- B2 TiRu [Pm-3m]: r2SCAN meta-GGA TCR at room temperature 0.40 % per K, volume resistivity at 77 K 0.47 μΩ-cm, 8 nm wire resistivity at room temperature along the best of three axes 26 μΩ-cm, current-weighted electron mean free path at room temperature 38 nm, Drude momentum relaxation time at room temperature 42 fs, Wiedemann–Franz estimate of κ_e at room temperature 140 W/mK
- Cu4PtZr [F-43m, #216]: PBEsol + SOC TCR at room temperature 0.36 % per K, volume resistivity at 77 K 5.1 μΩ-cm, 8 nm wire resistivity at room temperature along the best of three axes 68 μΩ-cm, current-weighted electron mean free path at room temperature 13 nm, Drude momentum relaxation time at room temperature 32 fs, Wiedemann–Franz estimate of κ_e at room temperature 25 W/mK
- Sc6Te2S [C2/m, #12]: PBEsol + SOC TCR at room temperature 0.37 % per K, volume resistivity at 77 K 11 μΩ-cm, 8 nm wire resistivity at room temperature along the best of three axes 58 μΩ-cm, current-weighted electron mean free path at room temperature 3.9 nm, Drude momentum relaxation time at room temperature 14 fs, Wiedemann–Franz estimate of κ_e at room temperature 10 W/mK